Simulation summary

* Au3In (space group Pmmn), +1.5% biaxial strain in the (001) plane: r2SCAN+SOC (remark: doubtful) total energy per atom referenced to zero strain 3.165 meV/atom
* MoPd<sub>4</sub> (space group R-3m, No. 166), (0001) biaxial strain, ε = -1.5%: SevenNet-0 (machine-learned potential) total energy per atom referenced to zero strain 7.283 meV/atom, ⟨σ<sub>∥</sub>⟩ (tension positive) -5.266 GPa
* Zr3GeO8 (space group I-42m), +1.5% shear strain between [001] and [110]: PBEsol total energy per atom referenced to zero strain 0.236 meV/atom, shear stress component 0.467 GPa
* hawleyite (cadmium sulfide), -2% [001] uniaxial strain: r2SCAN+D3(BJ) total energy per atom referenced to zero strain 0.793 meV/atom, σ (uniaxial, tension positive) -0.457 GPa